Simulation summary

We ran DFT-r2SCAN on monoclinic InAl2Ga2BP6 (Cm) and found that its energy of formation is -0.40 eV/atom. When triclinic FeTe6O13 (P-1) is calculated with r2SCAN+U, the mean Bader basin volume (Fe) is 9.9 Å³, the mean Bader basin volume (Te) is 16.7 Å³ and the mean Bader basin volume (O) is 13.9 Å³. When orthorhombic V2MoO8 (Cmm2) (-1.5% uniaxial strain along [100]) is calculated with DFT-r2SCAN, the mean electron mass is 1.12 m_e. When tetragonal TaCrP (P4/nmm) is calculated with DFT-r2SCAN, the permittivity at 633 nm (ε1) is 8.2 and the permittivity at 633 nm (ε2) is 27. When a Cr-on-Sc substitution in trigonal Sc4In2O9 (P-3c1) (site 4d at 1/3 2/3 0.31) is calculated with r2SCAN with HSE06 band edges, the transition level above valence band (+3/+2) is 1.04 eV, the transition level below conduction band (+3/+2) is 4.39 eV, the transition level above valence band (+2/+1) is 1.31 eV, the transition level below conduction band (+2/+1) is 4.12 eV, the transition level above valence band (+1/0) is 1.85 eV and the transition level below conduction band (+1/0) is 3.58 eV. We ran DFT-r2SCAN on monoclinic Ba2CuAu2 (C2/m) (remark: metallic, and in good metals electrons carry most of the heat) and found that its bulk over shear modulus is 2.40, its longitudinal sound speed is 2.70 km/s, its transverse sound speed is 1.40 km/s, its mean sound speed is 1.57 km/s, its Debye temperature is 151 K and its minimum lattice thermal conductivity is 0.32 W/(m K). We ran DFT-r2SCAN on tetragonal Ba2CuUO6 (I4/m) and found that its calculated band gap is 1.28 eV. We ran r2SCAN+rVV10 shifted to the HSE06 gap on Ca2PbSe3 (Immm) and found that its refractive index at long wavelengths is 2.73, its electronic permittivity is 7.43, its refractive index at 589 nm is 3.10, its birefringence at long wavelengths is 0.296, its birefringence at 589 nm is 0.713 and its onset of direct absorption at 1 per μm is 2.54 eV. When monoclinic Li4FeNbSi2O9(O2) (Pm) is calculated with DFT-r2SCAN, the largest atomic moment is 3.77 μB, the magnetisation is 0.00 T and the lead of parallel spins over the best other order is -67.9 meV per magnetic atom. When amorphous Si55H45 at 1.650 g/cm³ is calculated with r2SCAN+rVV10 (remark: a learned potential made the glass; this method failed its lab check; its conductivities tend to be low), the Allen-Feldman thermal conductivity at 300 K is 0.383 W/(m K) and the thermal diffusivity at 300 K is 0.245 mm²/s. We ran rigid-ion Morse (force field) on rhombohedral NiZrO3 (R-3) and found that its lowest optical phonon at the zone centre (negative if imaginary) is 152.8 cm⁻¹. We ran r2SCAN+rVV10 on Ruddlesden–Popper Cs2SnI2Cl2 (I4/mmm) and found that its energy above hull is 0.0 meV/atom, its cohesive energy is 3.11 eV/atom, its density is 4.06 g/cm³ and its formation energy with spin-orbit coupling is -1.588 eV/atom. We ran r2SCAN+rVV10 on orthorhombic Rb3Tl3As2 (Cmcm) and found that its field gradient Vzz (As) is -9.03 ×10²¹ V/m², its field gradient's asymmetry (As) is 0.54, its quadrupole coupling size (As) is 67.9 MHz and its highest NQR line (As) is 35.6 MHz. When monoclinic C14H10O4 (P2/c) is calculated with r2SCAN+rVV10, the electron mass (at 36° from the normal to the bc plane) is 0.84 m_e, the electron mass (along b) is 1.8 m_e and the electron mass (at 22° from [10−1]) is 2.2 m_e. We ran DFT-r2SCAN on Ir-193 Mossbauer data on monoclinic La3Ir2Ge4 (C2/m) and found that its isomer shift against Ir metal (Ir) is 0.69 mm/s. When monoclinic Ca5Co2Sc2O12 (C2) is calculated with r2SCAN+U, the calculated least direct gap is 1.90 eV.